Computed values

| Compound | Space group | Functional | Result |
|---|---|---|---|
| tetragonal K3IF8 | I4/mmm | r2SCAN meta-GGA | electron density of states mass 4.9 m_e; effective density of conduction states at 300 K 2.7e+20 per cm³; distance to the next conduction band 0.05 eV; hole mass 10 m_e; hole density of states mass 14 m_e; effective density of valence states at 300 K 1.3e+21 per cm³ |
| rhombohedral RbIn(CO3)2 | R-3 | r2SCAN meta-GGA | electron density of states mass 1.4 m_e; effective density of conduction states at 300 K 4.3e+19 per cm³; distance to the next conduction band 1.35 eV; hole mass 6.1 m_e; hole density of states mass 15 m_e; effective density of valence states at 300 K 1.4e+21 per cm³ |
| C8H12Br4CuN6 | P21/c | r2SCAN+rVV10 | electron density of states mass 11 m_e; effective density of conduction states at 300 K 9.2e+20 per cm³; distance to the next conduction band of its spin 0.00 eV; hole mass 15 m_e; hole density of states mass 9.6 m_e; effective density of valence states at 300 K 7.5e+20 per cm³ |
| tetragonal Rb3Ca2Br6F | I4/mmm | r2SCAN+rVV10 | electron density of states mass 0.40 m_e; effective density of conduction states at 300 K 6.3e+18 per cm³; distance to the next conduction band 0.28 eV; hole mass 5.4 m_e; hole density of states mass 8.7 m_e; effective density of valence states at 300 K 6.5e+20 per cm³ |